First-principles data

Sc9In2Al (#123) by DFT-r2SCAN => unit cell volume 273.0 Å³, number of formula units Z 1
Na2Ca3NpO6 (#12) by DFT-r2SCAN => unit cell volume (24 atoms) 329.5 Å³, volume per atom 13.73 Å³
Ti5Ir (#65) by SevenNet-l3i5 (machine-learned potential) => unit cell volume (Z = 2) 196.6 Å³
ordered MnGe0.25Si0.75 (#4) by DFT-r2SCAN => unit cell volume 195.5 Å³, number of atoms in the cell 16, volume per atom 12.22 Å³
bismuth arsenide (BiAs) (#194) by PET-MAD-S 1.6 (machine-learned potential) => unit cell volume 109.2 Å³, number of formula units Z 2
ordered Sb2S1.5Te1.5 (#10) by PBE+D3(BJ) => unit cell volume 275.4 Å³, number of atoms in the cell 10, volume per atom 27.54 Å³
BaIn2 (#74) by DFT-r2SCAN => unit cell volume 391.2 Å³, number of atoms in the cell 12
Ca2AgInTe4 (I-42m) by DFT-r2SCAN => unit cell volume 626.7 Å³, number of formula units Z 2, volume per atom 39.17 Å³
Rb2AuBi (Cmcm) by SG4 => unit cell volume 614.0 Å³, number of atoms in the cell 16
monoclinic lithium manganese dioxide by DFT-PBEsol (remark: not the ground state) => unit cell volume 73.26 Å³, number of formula units Z 2, volume per atom 9.157 Å³
BaAg2As2 (#139) by DFT-PBEsol => unit cell volume (Z = 2) 226.5 Å³, volume per atom 22.65 Å³
Ba6SbB3S12 (P21/c) by vdW-DF2 => unit cell volume 2455 Å³, number of atoms in the cell 88, volume per atom 27.90 Å³